First-principles data

r2SCAN+rVV10 predicts that O<sub>9</sub>Po<sub>3</sub>W (#148) has a total magnetic moment per formula unit of 0.00 μB.